[BLYP] Ru2SnPb3 in Fmm2: unit cell volume (Z = 4) = 576.8 Å³
[DFT-r2SCAN] Ba2NF in P-3m1: unit cell volume = 89.04 Å³, number of atoms in the cell = 4, volume per atom = 22.26 Å³
[DFT-r2SCAN] Sc3AsTe in No. 129: unit cell volume (Z = 2) = 221.5 Å³
[DFT-HSE06] Na3SbS4 (sodium tetrathioantimonate) in No. 215: unit cell volume = 230.9 Å³, number of atoms in the cell = 8
[r2SCAN+rVV10] Pb3Si5C6Ge2 in No. 156: conventional cell volume (16 atoms) = 255.1 Å³
[DFT-PBEsol] O3-type sodium chromium oxide (remark: not the ground state): volume of the unit cell (hexagonal axes) = 121.8 Å³, number of atoms in the cell = 12
[DFT-PBEsol] Fe3Co4Pd3 in P3m1: unit cell volume (Z = 1) = 121.7 Å³
[SevenNet-0 (machine-learned potential)] Co3Pt2Cu3Al8 in Pmm2: conventional cell volume = 209.3 Å³, number of formula units Z = 1